{"formula": "Cr₁₂Ga₂Zn₃S₂₄", "sg": "I4̄m2", "xc": "r²SCAN", "isochoric heat capacity (50 K) [J/(mol K)]": 127, "isochoric heat capacity (100 K) [J/(mol K)]": 418, "isochoric heat capacity (200 K) [J/(mol K)]": 771, "isochoric heat capacity (298 K) [J/(mol K)]": 894, "isochoric heat capacity (600 K) [J/(mol K)]": 988, "isochoric heat capacity (1000 K) [J/(mol K)]": 1009}
{"formula": "Cu₂RuTa", "sg": "I4/mmm", "xc": "r²SCAN", "energy above hull [meV/atom]": 100, "cohesive energy [eV/atom]": 5.62, "states at Fermi level [per eV per atom]": 0.41, "unenhanced Sommerfeld coefficient [mJ/(mol K²)]": 3.92, "density [g/cm³]": 12.56, "formation energy with spin-orbit coupling [eV/atom]": -0.116}
{"formula": "La₃Si₂", "sg": "P4/mbm", "xc": "r²SCAN", "energy above hull [meV/atom]": 12, "cohesive energy [eV/atom]": 4.93, "states at Fermi level [per eV per atom]": 0.80, "unenhanced Sommerfeld coefficient [mJ/(mol K²)]": 9.40, "density [g/cm³]": 5.55, "measured": "density = 5.633 g/cm³ (X-ray)"}
{"formula": "Al₃Co₄Ti₂", "sg": "P3̄m1", "xc": "PBEsol+DMFT", "electronic heat capacity coefficient γ [mJ/(mol K²)]": 35.883}
{"formula": "TiAu", "case": "(100) film, about 14 Å thick, with Cu for the outermost Au", "xc": "PBEsol+DMFT", "electronic heat capacity coefficient γ [mJ/(mol K²)]": 13.306}
{"formula": "AgP15", "sg": "P-1", "xc": "r2SCAN+rVV10", "isochoric heat capacity (50 K) [J/(mol K)]": 70, "isochoric heat capacity (100 K) [J/(mol K)]": 152, "isochoric heat capacity (200 K) [J/(mol K)]": 278, "isochoric heat capacity (298 K) [J/(mol K)]": 334, "isochoric heat capacity (600 K) [J/(mol K)]": 381, "isochoric heat capacity (1000 K) [J/(mol K)]": 392}
{"formula": "RuVAs", "sg": "Pnma", "xc": "r²SCAN", "energy above hull [meV/atom]": 18, "cohesive energy [eV/atom]": 5.06, "states at Fermi level [per eV per atom]": 0.14, "unenhanced Sommerfeld coefficient [mJ/(mol K²)]": 1.02, "density [g/cm³]": 8.60}
{"formula": "MgP₂", "sg": "I4₁22", "xc": "PBEsol", "lowest optical phonon at the zone centre (negative if imaginary) [cm⁻¹]": 122.5, "mean linear thermal expansion coefficient at 300 K [10⁻⁶/K]": 3.816, "mean Grüneisen parameter at 300 K": 0.320, "heat capacity at constant pressure at 300 K [J/(mol K)]": 64.65, "entropy at 298.15 K [J/(mol K)]": 75.69}
{"formula": "Mn₃Nb₂Si", "sg": "P6₃/mmc", "xc": "PBEsol+DMFT", "electronic heat capacity coefficient γ [mJ/(mol K²)]": 65.28}
{"formula": "MoWCr₂N₄", "sg": "P6̄m2", "xc": "PBEsol+DMFT", "electronic heat capacity coefficient γ [mJ/(mol K²)]": 19.312}
{"formula": "ordered MoS₀.₅Te₁.₅", "sg": "P3m1", "case": "ε_biax = +1% in the (0001) plane", "xc": "PBEsol+DMFT", "electronic heat capacity coefficient γ [mJ/(mol K²)]": 0.651}
{"formula": "FeTiP", "sg": "P6̄2m", "xc": "PBEsol+DMFT", "electronic heat capacity coefficient γ [mJ/(mol K²)]": 9.129}